Co2Mg3 [P-3m1, trigonal], keeping the Co2In3 lattice by WC → DOS within ~0.2 eV of EF 1.277 states/eV per atom, spin polarization near EF -61.76 %, highest spin moment of any atom 1.149 μ_B
YScF6 [Fm-3m], holes by r2SCAN+SOC → max. power factor/τ (T = 300 K) 33 ×10¹⁰ W/(m K² s), max. power factor/τ (T = 600 K) 44 ×10¹⁰ W/(m K² s), max. power factor/τ (T = 900 K) 47 ×10¹⁰ W/(m K² s)